DFT results

monoclinic NH4AlBP2O8(OH) (P2_1/c, monoclinic) / r2SCAN / hole mass (along c): 1.5 m_e
CsCd(SCN)3 (P21/c) / r2SCAN / hole mass (at 2° from a): 6.5 m_e / hole mass (along b): 9.7 m_e / hole mass (at 2° from the normal to the ab plane): 16 m_e